formula	symmetry	theory	result
tetragonal Sr$_2$InBiN	P4/mmm	r²SCAN+rVV10	Sr-site V$_{zz}$ -13.9 ×10²¹ V/m²; asymmetry parameter of the electric field gradient at Sr 0.02; magnitude of C$_Q$(Sr) 103 MHz; highest zero-field quadrupole resonance frequency of the Sr nuclei 17.1 MHz; In-site V$_{zz}$ -18.6 ×10²¹ V/m²; asymmetry parameter of the electric field gradient at In 0.00
tetragonal MgRuIn$_4$	I4/mcm	DFT-r2SCAN	Mg-site V$_{zz}$ -2.70 ×10²¹ V/m²; asymmetry parameter of the electric field gradient at Mg 0.00; magnitude of C$_Q$(Mg) 13.0 MHz; highest zero-field quadrupole resonance frequency of the Mg nuclei 3.89 MHz; Ru-site V$_{zz}$ 4.33 ×10²¹ V/m²; asymmetry parameter of the electric field gradient at Ru 0.00
hexagonal Y$_3$Pd$_3$Ag$_2$	P6$_3$/mcm	DFT-r2SCAN	Ag-site V$_{zz}$ -1.48 ×10²¹ V/m²; asymmetry parameter of the electric field gradient at Ag 0.00
tetragonal Zr$_2$OsSi$_2$	P4/mbm	DFT-r2SCAN	Zr-site V$_{zz}$ 2.77 ×10²¹ V/m²; magnitude of C$_Q$(Zr) 11.8 MHz; highest zero-field quadrupole resonance frequency of the Zr nuclei 3.50 MHz; asymmetry parameter of the electric field gradient at Si 0.66
cubic In$_7$AlSb$_8$	F$\bar{4}$3m	r²SCAN+rVV10	Al-site V$_{zz}$ 0.00 ×10²¹ V/m²
orthorhombic MgGa$_3$	Pmm2	DFT-r2SCAN	Mg-site V$_{zz}$ -0.24 ×10²¹ V/m²; asymmetry parameter of the electric field gradient at Mg 0.84; magnitude of C$_Q$(Mg) 1.14 MHz; highest zero-field quadrupole resonance frequency of the Mg nuclei 0.311 MHz
monoclinic AgGaO(SeO$_4$)	C2/c	DFT-r2SCAN	Se-site V$_{zz}$ 2.64 ×10²¹ V/m²; asymmetry parameter of the electric field gradient at Se 0.06
CaAu11Si	C2/m	DFT-r2SCAN	Ca-site V$_{zz}$ -0.28 ×10²¹ V/m²; asymmetry parameter of the electric field gradient at Ca 0.05; magnitude of C$_Q$(Ca) 0.272 MHz; highest zero-field quadrupole resonance frequency of the Ca nuclei 0.058 MHz; Si-site V$_{zz}$ -4.34 ×10²¹ V/m²; asymmetry parameter of the electric field gradient at Si 0.61